DFT results

Q: What does HSEsol give for CsGeSe$_{4}$Sm (P2$_{1}$2$_{1}$2$_{1}$, #19)?
A: The unit-cell volume (28 atoms) is 866.0 Å³.

Task: estimate the r2SCAN result for F$_{6}$K$_{3}$Rh (C2/m, #12).
Answer: unit-cell volume 334.0 Å³, number of formula units Z 2 and volume per atom 16.70 Å³

Task: estimate the r2SCAN result for YPb2 (Cmcm).
Answer: unit-cell volume (12 atoms) 342.2 Å³

Q: What does r2SCAN+rVV10 give for As$_{3}$Ga$_{3}$In$_{2}$S$_{3}$ (Pmm2, #25)?
A: The unit-cell volume (11 atoms) is 269.1 Å³.